We ran DFT-r2SCAN on Mo1 Nb3 Ta6 (space group P21/m, #11) (remark: metallic, and in good metals electrons carry most of the heat) and found that its bulk/shear modulus ratio is 3.46, its speed of longitudinal sound waves is 4.49 km/s, its transverse sound velocity is 2.05 km/s, its average sound velocity is 2.31 km/s, its Debye temperature (ΘD) is 263 K and its amorphous limit of the lattice thermal conductivity is 0.70 W/m·K. When a selenium dopant on a phosphorus site (SeP) in Ba1 P8 (space group P-1, #2) (2i site at (0.1, 0.38, 0.67)) is calculated with r2SCAN with HSE06 band edges, the zero-phonon line energy E_ZPL for capture of a hole by the defect with charge 0 is 0.87 eV, the reorganization energy for hole capture by the q = 0 defect is 0.43 eV, the mean energy of the phonons coupled to hole capture by a centre of charge 0 is 23 meV, the lower-bound estimate of the Huang–Rhys parameter S for hole trapping in charge state 0 is 19.1, the classical activation barrier to radiationless hole capture at a centre of charge 0 is 0.11 eV and the PL peak position for radiative hole capture by the 0 charge state is 0.43 eV. We ran r2SCAN+rVV10, against HSE06's band edges on hydrogen at an interstitial site (H_i) in As1 In7 P6 (space group Cmc21, #36) and found that its depth of the donor charge transition level from the CBM is 0.25 eV, its energy of the defect's acceptor level (E_VBM = 0) is 1.07 eV, its min(ET − EV, EC − ET) for the deepest defect level is 0.25 eV and its ΔE_form(H_i, q = +1) at the VBM is 0.99 eV. We ran DFT-r2SCAN on NpP (space group Fm-3m) and found that its mean imaginary part of the interband dielectric function from 800 to 2500 nm is 12. We ran DFT-r2SCAN on Ca2 Ir3 Ni1 Sb4 (space group P-4m2, #115) and found that its nearest-neighbour Ir–Sb distance is 2.59 angstrom, its nearest-neighbour Ni–Sb distance is 2.61 angstrom and its nearest-neighbour Ca–Ni distance is 3.39 angstrom. We ran DFT-r2SCAN on Mg1 Pt3 Rh1 (space group Cmcm, #63) and found that its Vzz at the Mg nucleus is 0.24 ×10²¹ V/m², its EFG asymmetry parameter η at the Mg site is 0.60, its Mg quadrupolar coupling constant CQ (absolute value) is 1.16 MHz and its position of the highest-frequency peak in the magnesium NQR spectrum is 0.329 MHz. We ran DFT-r2SCAN on Ag4 Al5 La2 (space group Fmmm, #69) and found that its spectral width of the hyperbolic regime is 0.00 eV and its mean imaginary part of the interband dielectric function from 800 to 2500 nm is 37. When the vacancy-chlorine pair (VSe–ClSe) in zinc selenide (ZnSe) is calculated with DFT-HSE06 (remark: the host may rearrange around Cl_Se–v_Se(-1)), the binding energy of the complex (Fermi energy at the conduction band edge, energy cost of separating the pair) is 1.06 eV. When the rock salt-type NbC(110)/Ag(111) interface is calculated with r2SCAN+rVV10, the interfacial work of separation is 2.47 J m-2, the work of adhesion (lesser of the work of separation and twice the metal surface energy) is 2.47 J m-2, the contact angle θ is 6.31 ° and the interfacial separation is 2.30 angstrom. We ran r2SCAN+rVV10 on Pa1 Rb1 Te2 (space group R-3m, #166) and found that its formation energy per atom is -1.14 eV atom⁻¹. When KTl2Cl3 (space group Immm) is calculated with r2SCAN+rVV10, the formation energy per atom is -1.55 eV atom⁻¹. We ran DFT-r2SCAN on FrGa(SO4)2 (space group P-3) and found that its Vzz at the Fr nucleus is 4.96 ×10²¹ V/m², its EFG asymmetry parameter η at the Fr site is 0.00, its Vzz at the Ga nucleus is 0.016 ×10²¹ V/m², its EFG asymmetry parameter η at the Ga site is 0.00, its Ga quadrupolar coupling constant CQ (absolute value) is 0.066 MHz and its position of the highest-frequency peak in the gallium NQR spectrum is 0.033 MHz. We ran DFT-r2SCAN on the 193Ir Mössbauer spectrum of Sc5Co4Ir (space group P4/mmm) and found that its isomer shift at Ir nuclei with respect to a metallic Ir absorber is 1.26 mm/s. When La2 Li1 O6 Ta1 (space group P21/c, #14) is calculated with DFT-HSE06, the calculated min. direct gap is 5.67 eV, the volumetric mass density is 7.19 g/cm^3 and the energy relative to competing phases is 9 meV/atom. We ran r2SCANh on wolframite-type magnesium molybdate (space group P2/c, #13) and found that its magnetic moment is 0.00 μB per atom. We ran r2SCAN+U on the (11-20) face of Au1 F6 Fe1 (space group R-3, #148) (terminated by F over F and F, from the bulk band edges) and found that its surface ionization potential (IP) is 8.97 eV.